First-principles data

[r2SCAN] TiNb2Au (space group P4/mmm): N(EF) = 1.00 per eV per atom
[r2SCAN] CaLa2Au3 (space group Cmmm, #65): N(EF) = 0.73 per eV per atom
[r2SCAN] Zn2GaAl2 (space group C2/m, #12): N(EF) = 0.35 per eV per atom
[r2SCAN] LaPdSi3 (space group I4mm, #107): N(EF) = 0.25 per eV per atom
[r2SCAN] Zn5Ga3 (space group Cmmm, #65): N(EF) = 0.28 per eV per atom
[r2SCAN] CaLaRhCu (space group Amm2, #38): N(EF) = 0.54 per eV per atom
[r2SCAN] Sc3CuZn2 (space group Cmmm, #65): N(EF) = 0.73 per eV per atom
[r²SCAN+U] MnNpO4 (space group Cmmm, #65): N(EF) = 0.16 per eV per atom